First-principles data

hybrid DFT (HSE06) run on Sr₂NCl [R3̄m, rhombohedral] finished: calculated band gap E_g = 2.88 eV